Task: estimate the r2SCAN result for MgPd₆Cu₅ in Immm.
Answer: mean imaginary part of the interband dielectric function from 800 to 2500 nm 23

Task: estimate the r2SCAN result for LaPd4Ga2 in P42/mnm.
Answer: mean imaginary part of the interband dielectric function from 800 to 2500 nm 39

Task: estimate the r²SCAN+rVV10 result for Nb₂PTe₂ in R3̄m.
Answer: mean imaginary part of the interband dielectric function from 800 to 2500 nm 14

Task: estimate the r²SCAN+rVV10 result for Zr₄SnTe₅ in C2/m.
Answer: mean imaginary part of the interband dielectric function from 800 to 2500 nm 14

Task: estimate the r2SCAN result for SrIr₂GeSi in I4mm.
Answer: mean imaginary part of the interband dielectric function from 800 to 2500 nm 15

Task: estimate the r²SCAN+rVV10 result for Y₈As₃Te₄Se in R3̄m.
Answer: mean imaginary part of the interband dielectric function from 800 to 2500 nm 9.9

Task: estimate the r2SCAN result for Y₃AuIn₃Ge₂ in P6̄2m.
Answer: mean imaginary part of the interband dielectric function from 800 to 2500 nm 35

Q: What does r2SCAN give for LaPt₂Ga₂ in I4/mmm?
A: The mean imaginary part of the interband dielectric function from 800 to 2500 nm is 32.

Task: estimate the r²SCAN+rVV10 result for La₅SbTe₄ in I4/mmm.
Answer: mean imaginary part of the interband dielectric function from 800 to 2500 nm 2.9

Q: What does r2SCAN give for Sc₄Hf₄Zr in C2/m?
A: The mean imaginary part of the interband dielectric function from 800 to 2500 nm is 39.

Task: estimate the r2SCAN result for Zr₃Pd₃Al₂ in P6₃/mcm.
Answer: mean imaginary part of the interband dielectric function from 800 to 2500 nm 36

Task: estimate the r2SCAN result for HfIn₃ in I4/mmm.
Answer: mean imaginary part of the interband dielectric function from 800 to 2500 nm 17

Task: estimate the r2SCAN result for PdPtAgAl in P4mm.
Answer: mean imaginary part of the interband dielectric function from 800 to 2500 nm 22

Q: What does r2SCAN give for MnRhZn₂ in I4/mmm?
A: The mean imaginary part of the interband dielectric function from 800 to 2500 nm is 13.

Q: What does r2SCAN give for HfVAl₂ in P4/mmm?
A: The mean imaginary part of the interband dielectric function from 800 to 2500 nm is 37.

Task: estimate the r2SCAN result for Ti₂MoAu₂ in Cmmm.
Answer: mean imaginary part of the interband dielectric function from 800 to 2500 nm 36

Q: What does r2SCAN give for TbNi₂Sb₂ in P4/nmm?
A: The mean imaginary part of the interband dielectric function from 800 to 2500 nm is 33.

Task: estimate the r2SCAN result for Sc₄RhZn₂In in R3̄m.
Answer: mean imaginary part of the interband dielectric function from 800 to 2500 nm 31

Q: What does r²SCAN+U give for YbVO₃ in P1̄?
A: The mean imaginary part of the interband dielectric function from 800 to 2500 nm is 5.1.

Q: What does r2SCAN give for Ce₂Ni₇P₄ in Pmn2₁?
A: The mean imaginary part of the interband dielectric function from 800 to 2500 nm is 36.

Task: estimate the r2SCAN result for V₂MoRh in P4/mmm.
Answer: mean imaginary part of the interband dielectric function from 800 to 2500 nm 67

Task: estimate the r2SCAN result for Pd₁₂PtSn₃ in P4/mmm.
Answer: mean imaginary part of the interband dielectric function from 800 to 2500 nm 58

Q: What does r2SCAN give for Y₃NiIn₃Ga₂ in P6̄2m?
A: The mean imaginary part of the interband dielectric function from 800 to 2500 nm is 27.

Q: What does r2SCAN give for Ba₂Cu₃GaSn₄ in P4̄m2?
A: The mean imaginary part of the interband dielectric function from 800 to 2500 nm is 24.

Task: estimate the r2SCAN result for Co₂ZnC in R3m.
Answer: mean imaginary part of the interband dielectric function from 800 to 2500 nm 35

Q: What does r2SCAN give for Ti₄CrRh₃ in P4/mmm?
A: The mean imaginary part of the interband dielectric function from 800 to 2500 nm is 39.

Q: What does r2SCAN give for ScAlGe₂ in I4/mmm?
A: The mean imaginary part of the interband dielectric function from 800 to 2500 nm is 48.

Task: estimate the r2SCAN result for ZrZnAl in P6̄m2.
Answer: mean imaginary part of the interband dielectric function from 800 to 2500 nm 21

Q: What does r2SCAN give for La5Si3C in P63/mcm?
A: The mean imaginary part of the interband dielectric function from 800 to 2500 nm is 22.

Q: What does r2SCAN give for ZrNb₂Tc₃ in P4/mmm?
A: The mean imaginary part of the interband dielectric function from 800 to 2500 nm is 17.

Q: What does r2SCAN give for CuAg12In3 in P4/mmm?
A: The mean imaginary part of the interband dielectric function from 800 to 2500 nm is 31.

Q: What does r2SCAN give for Sr₂Ag₁₂In₅ in R3̄m?
A: The mean imaginary part of the interband dielectric function from 800 to 2500 nm is 65.